Computed values

* Li5TaO5 (C2/m), Ta vacancy, in the growth that favours it most: r2SCAN with HSE06 band edges (remark: further charges may be stable) ΔH_f (E_F = E_VBM + E_g/2) 3.98 eV
* lutetium oxyhydride (No. 216): DFT (r2SCAN) closest Lu–H contact distance 2.23 Å, closest Lu–O contact distance 2.23 Å
* AgCa3Pt2 (No. 65): DFT (r2SCAN) cell volume per atom 22 Å³ per atom
* NASICON-type NaO12P3Sn2 (No. 167): DFT (r2SCAN) average Bader charge of Na 0.91 e, average Bader charge of Sn 2.80 e, average Bader charge of P 3.92 e, average Bader charge of O -1.52 e
* Mg5Rh6Sb (Immm): DFT (r2SCAN) free-carrier plasma frequency 4.83 eV, RMS Fermi velocity 6.61 ×10⁵ m/s, electrical resistivity times electron MFP 14.4 ×10⁻¹⁶ Ω m², lowest Drude plasma frequency 4.60 eV, largest intraband plasma frequency 4.99 eV, product of resistivity and electron mean free path along the most favourable axis 13.4 ×10⁻¹⁶ Ω m²
* Ga2Se6Zn3 (No. 146), -1% uniaxial strain along [0001]: DFT (r2SCAN) average lateral strain 0.217 %
* CsRbLi4BiSb (Pmm2), at 8 GPa: PBEsol+D3 lowest zone-centre optic mode frequency (negative when imaginary) 55.89 cm-1
* a-SiO2/mostly crystalline HfO2 interface with a 50/50 C/Ta mixed-oxide layer: DFT (r2SCAN) (remark: a learned potential made the glass) threshold voltage shift -0.280 V, added thickness 3.643 Å
* CuSe2Zn (No. 122): r2SCAN, from the optical spectrum plasma frequency ω_p of the free electrons 3.64 eV
* CuMg6Rh2 (No. 164): DFT (r2SCAN) electronic density of states at the Fermi level N(E_F) 0.47 per eV per atom
* InMg2Rh (No. 194): DFT (r2SCAN) single-crystal elastic constant C11 143 GPa, single-crystal elastic constant C12 97.3 GPa, single-crystal elastic constant C13 41.1 GPa, single-crystal elastic constant C33 125 GPa, single-crystal elastic constant C44 18.5 GPa
* lithium tartrate (No. 9): r2SCAN+rVV10 and r2SCAN (remark: signs depend on the cell's orientation) piezoelectric stress coefficient e31 -0.02 C/m2, piezoelectric stress coefficient e32 0.03 C/m2, piezoelectric stress coefficient e33 0.02 C/m2, piezoelectric stress coefficient e35 -0.14 C/m2
* Pt3RuSi4Zr2 (No. 115), Ru_Pt⁰ defect (4-fold site), 30-atom cell: hybrid DFT (HSE06) density of states within about 0.4 eV of the Fermi energy 0.365 states/eV per atom
* ZnCoP2O7 (P-1): r2SCAN+U T_N 7.2 K, MFA critical temperature T_c 11 K, paramagnetic Curie temperature θ_p -4.3 K, magnon bandwidth W 2.6 meV, highest magnon speed 0.91 km/s, lowest magnon velocity 0.37 km/s
* non-crystalline SrTiO3, O_i defect, mean over sites: hybrid DFT (HSE06) (remark: this method failed its lab check; a learned potential made the glass) trap level E_t − E_v (+1/0) 1.35 eV, trap depth E_c − E_t (+1/0) 3.46 eV, trap level E_t − E_v (0/-1) 2.51 eV, trap depth E_c − E_t (0/-1) 2.30 eV, trap level E_t − E_v (-1/-2) 1.51 eV, trap depth E_c − E_t (-1/-2) 3.29 eV
* MgMnSe2 (P-4m2), (100) surface, ending in MnSe over MgSe, from the bulk band edges: r2SCAN+rVV10 surface electron affinity χ 3.5 eV
* HfTi3O8 (P-1): DFT (r2SCAN) density-of-states mass of conduction electrons 9.5 m0, effective density of states at the conduction band edge at room temperature 7.3e+20 per cm³, splitting between the lowest and second-lowest conduction bands 0.00 eV, hole eff. mass 1.9 m0, valence-band density-of-states effective mass 3.2 m0, effective density of states for holes at room temperature 1.5e+20 per cm³
* GaGeIr4Zn2 (No. 123): DFT (r2SCAN) volume-specific absorption cross-section σ_abs/V of a small sphere in H₂O (400–700 nm) 14 μm²/μm³, volume-specific absorption cross-section σ_abs/V of a small sphere in H₂O (700–1350 nm) 6.9 μm²/μm³
* BaLa2NiO5 (No. 71): r2SCAN+U E_form -3.0 eV atom⁻¹
* As2NiO4 (No. 135): r2SCAN+U+rVV10 maximum on-site magnetic moment 1.69 μB, μ_0M_s 0.00 T, magnetic energy difference ΔE = E_other − E_FM (lowest-energy other order) -8 meV per magnetic atom
* Cl6Hg2Mg (No. 2): r2SCAN+rVV10 average electron effective mass 0.52 m0
* BaSnSr (No. 62), holes in the valence band: HSE06 + SOC S at carrier concentration 1e+18 cm⁻³ and T = 300 K 451 μV K⁻¹, S at carrier concentration 1e+19 cm⁻³ and T = 300 K 258 μV K⁻¹, S at carrier concentration 1e+20 cm⁻³ and T = 300 K 85 μV K⁻¹
* Cu3O4Sr (No. 65): r2SCAN+U rigidity modulus 46 GPa, Young's modulus E 120 GPa
* Mo2C(101)–NiAl(110) interface: r2SCAN+rVV10 interfacial spacing d 1.90 Å